Computed values

compound; symmetry; case; method; calculated band gap [eV]
La₂BiAsO₄Te₂; Amm2; -; HSE06; 0.77
MgSbSe₂Br; C2/m; -; r²SCAN+rVV10; 1.88
TaPt2; Cmcm; (001) surface, 4.7 Å film; HSE06; 0.00
KTlTiF₆; P312; -; HSE06; 5.28
InGaSSe; R3m; -0.8% biaxial strain parallel to (0001); HSE06+D3; 1.76
GdI2Br; C2/m; -; r2SCAN; 2.64
Ba₄Se₂BrCl; P2/m; -; HSE06; 0.00
Ge2ZrTiO8; Cmm2; -; DSH; 4.63